1. Nb2O3F3 (R-3m): DFT-r2SCAN electric field gradient (EFG) V_zz at niobium nuclei 2.19 ×10²¹ V/m², Nb quadrupolar asymmetry parameter η_Q 0.00, Nb quadrupolar coupling magnitude 17.0 MHz, highest Nb NQR frequency 2.83 MHz, electric field gradient (EFG) V_zz at oxygen nuclei 1.34 ×10²¹ V/m², O quadrupolar asymmetry parameter η_Q 0.15
2. Th-Ru-Al compound ThRuAl (#62): DFT-r2SCAN electric field gradient (EFG) V_zz at thorium nuclei 9.02 ×10²¹ V/m², Th quadrupolar asymmetry parameter η_Q 0.81, Th quadrupolar coupling magnitude 679 MHz, highest Th NQR frequency 185 MHz, electric field gradient (EFG) V_zz at ruthenium nuclei 9.73 ×10²¹ V/m², Ru quadrupolar asymmetry parameter η_Q 0.70
3. InSnBr2Cl (Imm2): r²SCAN+rVV10 electric field gradient (EFG) V_zz at bromine nuclei -13.8 ×10²¹ V/m², Br quadrupolar asymmetry parameter η_Q 0.55, Br quadrupolar coupling magnitude 103 MHz, highest Br NQR frequency 54.0 MHz, electric field gradient (EFG) V_zz at chlorine nuclei -12.1 ×10²¹ V/m², Cl quadrupolar asymmetry parameter η_Q 0.74
4. K3Na2TcO6 (potassium sodium technetium oxide) (#12): DFT-r2SCAN electric field gradient (EFG) V_zz at sodium nuclei 1.06 ×10²¹ V/m², Na quadrupolar asymmetry parameter η_Q 0.18, Na quadrupolar coupling magnitude 2.67 MHz, highest Na NQR frequency 1.34 MHz, electric field gradient (EFG) V_zz at technetium nuclei 0.83 ×10²¹ V/m², Tc quadrupolar asymmetry parameter η_Q 0.12
5. La2H5 (I41/amd): DFT-r2SCAN electric field gradient (EFG) V_zz at lanthanum nuclei 3.35 ×10²¹ V/m², La quadrupolar asymmetry parameter η_Q 0.49, La quadrupolar coupling magnitude 16.7 MHz, highest La NQR frequency 3.48 MHz
6. Sr3Al2O6 (I4/mmm): DFT-r2SCAN electric field gradient (EFG) V_zz at aluminum nuclei 0.62 ×10²¹ V/m², Al quadrupolar asymmetry parameter η_Q 0.00, Al quadrupolar coupling magnitude 2.21 MHz, highest Al NQR frequency 0.662 MHz
7. ZnFeGeO4 (P4122): r²SCAN+U electric field gradient (EFG) V_zz at zinc nuclei 2.55 ×10²¹ V/m², Zn quadrupolar asymmetry parameter η_Q 0.71, Zn quadrupolar coupling magnitude 7.53 MHz, highest Zn NQR frequency 2.09 MHz, electric field gradient (EFG) V_zz at iron nuclei 19.2 ×10²¹ V/m², Fe quadrupolar asymmetry parameter η_Q 0.07
8. Hf-Ni-Pd-Al compound Hf2Ni3PdAl2 (#115): DFT-r2SCAN electric field gradient (EFG) V_zz at hafnium nuclei -1.99 ×10²¹ V/m², Hf quadrupolar asymmetry parameter η_Q 0.36, Hf quadrupolar coupling magnitude 162 MHz, highest Hf NQR frequency 34.2 MHz, electric field gradient (EFG) V_zz at palladium nuclei 0.37 ×10²¹ V/m², Pd quadrupolar asymmetry parameter η_Q 0.00
9. La-Co-Ga compound La5Co2Ga (#140): DFT-r2SCAN electric field gradient (EFG) V_zz at cobalt nuclei 3.09 ×10²¹ V/m², Co quadrupolar asymmetry parameter η_Q 0.56, Co quadrupolar coupling magnitude 31.4 MHz, highest Co NQR frequency 6.51 MHz, electric field gradient (EFG) V_zz at gallium nuclei -1.37 ×10²¹ V/m², Ga quadrupolar asymmetry parameter η_Q 0.00
10. Sr3Zn2Si3 (Cmcm): DFT-r2SCAN electric field gradient (EFG) V_zz at zinc nuclei 7.96 ×10²¹ V/m², Zn quadrupolar asymmetry parameter η_Q 0.11, Zn quadrupolar coupling magnitude 23.5 MHz, highest Zn NQR frequency 7.03 MHz
11. YHfRu2 (P4/mmm): DFT-r2SCAN electric field gradient (EFG) V_zz at yttrium nuclei 3.61 ×10²¹ V/m², Y quadrupolar asymmetry parameter η_Q 0.00, electric field gradient (EFG) V_zz at hafnium nuclei -6.35 ×10²¹ V/m², Hf quadrupolar asymmetry parameter η_Q 0.00, Hf quadrupolar coupling magnitude 518 MHz, highest Hf NQR frequency 111 MHz
12. YFe2Al2C (yttrium iron aluminum carbide) (#123): DFT-r2SCAN electric field gradient (EFG) V_zz at yttrium nuclei 0.84 ×10²¹ V/m², Y quadrupolar asymmetry parameter η_Q 0.72, electric field gradient (EFG) V_zz at iron nuclei 1.94 ×10²¹ V/m², Fe quadrupolar asymmetry parameter η_Q 0.75, electric field gradient (EFG) V_zz at aluminum nuclei -0.89 ×10²¹ V/m², Al quadrupolar asymmetry parameter η_Q 0.03